Q: What does DFT-r2SCAN give for CaAsO₃ (Cmcm)?
A: The unscreened free-carrier plasma energy ħω_p is 3.93 eV, the minimum principal-axis bare plasma energy ħω_p,min is 0.19 eV, the energy of the lowest-lying plasmon is 3.40 eV, the interband absorption edge is 4.05 eV, the optical transparency window width ΔE above the plasmon is 0.66 eV and the plasmonic FOM (−Re ε/Im ε) at 633 nm is 1.8.

Q: What does DFT-r2SCAN give for La₃Mg (C2/m)?
A: The C_abs/V of a small sphere in water (400–700 nm) is 16 μm²/μm³ and the C_abs/V of a small sphere in water (700–1350 nm) is 3.4 μm²/μm³.

Task: estimate the DFT-r2SCAN result for Cu₂Ag₃Au₄ (C2/m).
Answer: Drude plasma frequency 7.70 eV, rms Fermi velocity ⟨v_F²⟩^(1/2) 11.8 ×10⁵ m/s, product of electrical resistivity ρ and carrier mean free path λ 10.1 ×10⁻¹⁶ Ω m², lowest Drude plasma frequency 7.05 eV, ωp,max 8.03 eV and resistivity × MFP along the best axis 9.34 ×10⁻¹⁶ Ω m²

Q: What does DFT-r2SCAN give for Cm(CO3)2 (Cc)?
A: The ΔE_hull is 2 meV/atom, the atomization energy per atom is 5.96 eV/atom, the volumetric mass density is 5.77 g/cm^3, the total magnetization is 6 μB per formula unit and the SOC-corrected formation energy is -1.951 eV/atom.

Task: estimate the r2SCAN+U result for strontium molybdate(IV) (P4/mmm).
Answer: normalized volume derivative of the magnetic moment, (V/M)(dM/dV) 0.81 and K 181 GPa

Q: What does r2SCAN shifted to the HSE06 gap give for lutetium niobate (P2/c)?
A: The long-wavelength index of refraction is 2.14, the high-frequency dielectric constant is 4.59, the refractive index at 589 nm is 2.19, the static electronic birefringence is 0.123, the double refraction for 589 nm light is 0.135 and the Abbe number Vd is 36.

Q: What does r2SCAN+rVV10 with HSE06 band edges give for Ge(111) covered by K₂PtCl₆(111)?
A: The valence band offset Ev(K₂PtCl₆) − Ev(Ge) is -2.18 eV and the conduction band offset Ec(K₂PtCl₆) − Ec(Ge) is 0.0737 eV.

Task: estimate the DFT-r2SCAN result for U3Pt3Sn4 (I-43d).
Answer: highest spin moment in any atom-centred sphere 2.33 μ_B, mean spin-splitting energy over the uppermost 1 eV of the occupied bands 0.020 eV, average spin splitting within 1 eV above the conduction band minimum 0.036 eV, maximum spin polarisation of the current 19 % and E(best non-AM order) − E(best AM order) 4.8 meV per magnetic atom

Task: estimate the DFT-r2SCAN result for Rh2Pt4Sb (C2/m).
Answer: mean Bader charge on rhodium atoms -0.04 e, mean Bader charge on platinum atoms -0.21 e and mean Bader charge on antimony atoms 0.90 e

Q: What does r2SCAN+rVV10 give for Sc₂GeSe₄ (Fd3̄m)?
A: The ΔE_hull is 88 meV/atom, the atomization energy per atom is 4.72 eV/atom and the volumetric mass density is 4.46 g/cm^3.

Task: estimate the r2SCAN+SOC result for holes in Te2SeO7 (Pmn21).
Answer: peak τ-scaled power factor σS²/τ at 300 K 5.8 ×10¹⁰ W/(m K² s), peak τ-scaled power factor σS²/τ at 600 K 12 ×10¹⁰ W/(m K² s) and peak τ-scaled power factor σS²/τ at 900 K 16 ×10¹⁰ W/(m K² s)

Q: What does DFT (LDA) give for Pb2SSe (I41/amd) (at 2 GPa)?
A: The atomic volume is 26 Å3/atom.